Simulation summary

PET-OMat-S (machine-learned potential) run on InGaZnO4 (space group R3m, no. 160), -1.5% uniaxial strain along [11-20] finished: mean atomic volume = 12.1 A^3/atom
DFT-LDA run on CsCl-type TiCo, +2.25% shear strain between [001] and [110] (remark: doubtful) finished: strain energy = 1.156 meV per atom, τ = 1.364 GPa
r2SCAN+rVV10 run on C16H17NO2S (space group P-1, no. 2) finished: energy above the convex hull = 171 meV per atom, E_coh = 4.91 eV atom⁻¹, ρ = 1.44 g/cm³
DFT (r2SCAN) run on CaZnGe2 (space group P21/m) finished: EFG Vzz (Ca) = 0.87 ×10²¹ V/m², (Vxx − Vyy)/Vzz at the Ca site = 0.56, magnitude of the Ca quadrupole coupling constant = 0.860 MHz, Ca NQR frequency ν_NQR (highest line) = 0.178 MHz, EFG Vzz (Zn) = -3.39 ×10²¹ V/m², (Vxx − Vyy)/Vzz at the Zn site = 0.64
r2SCAN and r2SCAN+rVV10 run on InP (space group P42/mnm) finished: highest longitudinal-optic (LO) polar mode frequency = 359 cm⁻¹; vs measured: InP (F-43m): zone-centre LO phonon = 344.5 cm⁻¹
SevenNet-0 (machine-learned potential) run on PdNiAgSn (space group I-4m2, no. 119) (remark: doubtful: it relaxed to a cell whose proportions differ from the given one's by over 8%) finished: wavenumber of the lowest-lying optical phonon at the Brillouin zone centre (negative if imaginary) = 84.05 cm⁻¹
r2SCAN with HSE06 band edges run on cubic MgO2, V_{O} defect finished: acceptor ionization energy (0/-1) = 3.25 eV, acceptor level (0/-1) below Ec = 3.11 eV, double acceptor level (-1/-2) above Ev = 4.30 eV, double acceptor level (-1/-2) below Ec = 2.05 eV
r2SCAN and r2SCAN+rVV10 run on SrHgGeSe4 (space group Ama2, no. 40) finished: highest linear electro-optical (Pockels) coefficient = 2.71 pm/V, maximum electro-optic figure of merit n³r = 62.7 pm/V, largest electro-optic n³r normalised to the permittivity along the field = 4.83 pm/V
r2SCAN+rVV10 run on (001) CrTa2Re2O15 surface (space group C2, no. 5), no spin finished: surface energy γ = 0.18 J m⁻²
DFT (r2SCAN) run on Ca2Au3 (space group Immm, no. 71) finished: Ca 3d PDOS at EF (states/eV/Ca atom) = 0.38, Au 5d PDOS at EF (states/eV/Au atom) = 0.047
r2SCAN+rVV10 run on 6H-CdI2 (space group P3m1), at 300 K finished: median vg of heat-carrying phonons along the direction of lowest κ = 1.1 km/s, median lifetime of the phonons responsible for heat conduction along the hardest heat-flow direction = 34 ps
hybrid DFT (HSE06) run on C12H20CoN6O8S2 (space group C2/m) finished: theoretical direct gap Eg^dir = 2.70 eV
DFT (r2SCAN) run on CuAlTeS (space group Cc, no. 9) finished: elastic stiffness constant C46 = -1.0 GPa
DFT (r2SCAN) run on non-crystalline N34Pd8Zr58 (remark: a learned potential made the glass) finished: mass density = 6.845 g/cm³, average number of nearest neighbors per atom = 10.087, average bond length = 2.824 Å, energy of formation ΔEf = -1.176 eV atom⁻¹
PBEsol+DMFT at 600 K, paramagnetic run on Zn11Cr4TiN16 (space group P-4), double counting: following, bands: pbesol, kelvin: 600 finished: DMFT spectral gap in the paramagnetic state = 0.0 eV, mass enhancement m*/m from DFT+DMFT = 1.30, Sommerfeld coefficient γ per formula unit from DMFT = 43.5 mJ/(mol K²), largest PM-state long-lived site magnetic moment along one axis calculated with DMFT = 0.40 Bohr magnetons, largest equal-time local moment ⟨m_z²⟩^(1/2) from dynamical mean-field theory (DMFT) = 1.80 Bohr magnetons
DFT (r2SCAN) run on elpasolite Rb2NaAlF6 (space group Fm-3m) (remark: doubtful) finished: hole eff. mass (directional harmonic avg.) = 4.477 m_0
DFT (r2SCAN) run on Sr2Zn4Ga (space group P21/m, no. 11) finished: EFG Vzz (Ga) = -3.17 ×10²¹ V/m², (Vxx − Vyy)/Vzz at the Ga site = 0.41, magnitude of the Ga quadrupole coupling constant = 13.1 MHz, Ga NQR frequency ν_NQR (highest line) = 6.74 MHz
DFT (r2SCAN) run on Zr2TaWC3N (space group P3m1) finished: mean atomic volume = 11.5 A^3/atom
hybrid DFT (HSE06) run on Rb2RhSe2 (space group Immm, no. 71) finished: theoretical direct gap Eg^dir = 1.45 eV
DFT (r2SCAN) run on (0001) Ca9Sn3N2 surface (space group P-3m1, no. 164), top layer Sn, then 3 Ca finished: work function Φ = 3.74 eV
B3LYP run on ilmenite NiTiO3 (space group R-3) finished: theoretical direct gap Eg^dir = 4.45 eV
DFT (r2SCAN) run on CaAgSn2 (space group Cmcm, no. 63) finished: unscreened Drude ħω_p = 4.70 eV, lowest bare plasma energy over all polarisations = 3.80 eV, lowest plasmon energy ħω_pl = 11.99 eV, −ε′/ε″ (633 nm) = 0.02, percentage of solar radiation absorbed by an opaque slab = 41 %, daylight transmittance of a 10 nm film = 26 %
DFT (r2SCAN) run on NbRuRhSn (space group I-4m2) finished: mean atoms-in-molecules (AIM) basin volume for Nb = 13.2 Å^3, mean atoms-in-molecules (AIM) basin volume for Ru = 17.6 Å^3, mean atoms-in-molecules (AIM) basin volume for Rh = 17.3 Å^3, mean atoms-in-molecules (AIM) basin volume for Sn = 16.2 Å^3
r2SCAN+rVV10 shifted to the HSE06 gap run on Rb4At3Br (space group Cmmm, no. 65) finished: E_onset (direct absorption, α = 1/μm) = 4.05 eV, theoretical excess of the optical onset over the energy gap = 0.08 eV, E_onset (direct absorption, α = 10/μm) = 5.08 eV, 589 nm absorption coefficient due to k-conserving transitions = 0.00 per μm, ideal solar cell efficiency for a 0.5 μm thick absorber with direct absorption only = 0.0 %